Crystal	Symmetry	System	Method	Proportion of heat-carrying phonon scattering due to 4-phonon interactions at 300 K (Peierls-Boltzmann equation, HSE06 hybrid functional) [%]	Phonon mean free path at which the normalized cumulative κ_L reaches 0.5 (BTE with HSE06, T = 300 K) [nm]
GdMnO₃	Pnma	temperature: 300	HSE06	6.9	33.0